Simulation summary

| formula | space group | case | theory | atomic volume [A^3/atom] |
|---|---|---|---|---|
| rhombohedral PbSnSi4CGe5 | R3, rhombohedral | +2.4% (0001) biaxial strain | DFT-PBEsol | 22 |